Calculated properties

| Formula | Space group | Functional | Mean atoms-in-molecules (AIM) charge on Y [e] | Mean atoms-in-molecules (AIM) charge on Si [e] | Mean atoms-in-molecules (AIM) charge on B [e] | Mean atoms-in-molecules (AIM) charge on C [e] |
|---|---|---|---|---|---|---|
| Y2Si9B36C | Cm | DFT (r2SCAN) | 1.90 | 1.15 | -0.32 | -2.49 |